First-principles data

compound & space group & theory & remark & result \\
\hline
Be$_{2}$PtCo & Fm$\bar{3}$m & r2SCAN & - & volume of the unit cell 158.2 Å³; number of formula units Z 4 \\
ReCrLi$_{4}$O$_{6}$ & C2 & r²SCAN+rVV10 & - & volume of the unit cell 205.0 Å³; number of atoms in the cell 24 \\
Zn$_{2}$LuKGe$_{2}$ & P$\bar{3}$m1 & r2SCAN & - & unit-cell volume 138.4 Å³; number of atoms in the cell 6 \\
Bi$_{2}$FeNb$_{6}$ & P$\bar{6}$2m & PBEsol & - & volume of the unit cell 166.4 Å³; number of formula units Z 1 \\
zinc metavanadate & C2 & PET-OMat-S (machine-learned potential) & doubtful: a label or description may not fit the structure that was computed & cell volume 262.3 Å³; number of atoms in the cell 18 \\
Tc$_{2}$BiLaO$_{10}$ & P1 & r²SCANh & - & volume of the unit cell 440.2 Å³; number of atoms in the cell 28; volume per atom 15.72 Å³ \\
Hg$_{2}$RbCsSbP & P$\bar{3}$m1 & r2SCAN & - & unit-cell volume 425.5 Å³; number of formula units Z 2; volume per atom 35.46 Å³ \\
Sn$_{4}$S$_{5}$Te$_{2}$Se & Cm & PBE & - & volume of the conventional unit cell 661.4 Å³; number of atoms in the cell 24; volume per atom 27.56 Å³ \\
Fe3Ir & Fm-3m & PBEsol & - & unit cell volume (Z = 4) 196.0 Å³ \\
Ga$_{2}$NaKO$_{4}$ & P1 & WC & - & unit cell volume 275.6 Å³; number of atoms in the cell 24 \\
ZnMnO$_{4}$H$_{2}$ & Pm & r²SCAN+rVV10 & - & cell volume (Z = 1) 69.76 Å³ \\
Fe2Co3Ni & P3m1 & EAM (force field) & - & volume of the conventional unit cell 67.65 Å³; number of atoms in the cell 6; volume per atom 11.27 Å³ \\
Re$_{2}$Ba$_{3}$O$_{7}$ & Cmcm & HSE06 & - & volume of the unit cell (Z = 4) 694.1 Å³ \\
OsCaRb$_{2}$O$_{6}$ & Fm$\bar{3}$m & PBE & - & conventional cell volume 612.8 Å³; number of atoms in the cell 40 \\
TlSbP2Se6 & P21 & r²SCAN+rVV10 & - & unit cell volume 540.6 Å³; number of formula units Z 2 \\
ZrHfSi$_{2}$ & Pmm2 & PBEsol & - & unit cell volume 282.6 Å³; number of formula units Z 4; volume per atom 17.66 Å³ \\